Computed values

Formula	Symmetry	System	Method	γ$_{el}$ [mJ/(mol K²)]	experiment
L12 TiCo$_{3}$	-	-2.4% equibiaxial strain in (110)	PBEsol+DMFT	22.140	-
AlB2-type NbB$_{2}$	P6/mmm	+1.6% equibiaxial strain in (10$\bar{1}$0), other strain components zero	PBEsol+DMFT	2.832	unstrained NbB2 (P6/mmm): Sommerfeld coefficient = 2.361 mJ/(mol K²)
PdAuO$_{2}$	C2/m	-	PBEsol+DMFT	4.016	-
NiPt2Cu2Ga	P2/m	-	PBEsol+DMFT	7.302	-
Mg$_{2}$Rh	C2/m	-	PBEsol+DMFT	2.241	-
NaFeP	P4/nmm	at 1.5 GPa	PBEsol+DMFT	3.723	-
Hf$_{3}$V$_{4}$N$_{7}$	C2/m	keeping the Hf$_{3}$Nb$_{4}$N$_{7}$ lattice	PBEsol+DMFT	8.48	-
RhCo	-	(110) film, about 9 Å thick ({100} on the underlying cubic axes)	PBEsol+DMFT	25.34	-
Nb$_{2}$WAl	P4/mmm	-	PBEsol+DMFT	7.652	-
V$_{8}$FeCoZn$_{2}$	I4/mmm	-	PBEsol+DMFT	53.26	-
Sr4Ru2CoNiSi4	I-42m	-	PBEsol+DMFT	22.26	-
(001)-oriented IrNiSi surface	P4/nmm	slab thickness = 11.9 Å	PBEsol+DMFT	5.457	-